Computed values

1. pyrophanite (MnTiO3) in R-3: r2SCANh (remark: in its own antiferromagnetic order) total spin moment 0.00 μB per formula unit
2. Rb2Hf(BO3)2 in R-3m: r2SCAN net moment 0.00 μB/formula unit
3. FeCoB2 in Amm2: PBE (remark: other calculations of this phase find no net moment) total spin moment per formula unit 0.82 μB
4. Ag3CrS4 in I-42m: r2SCAN magnetic moment 1.00 μB per formula unit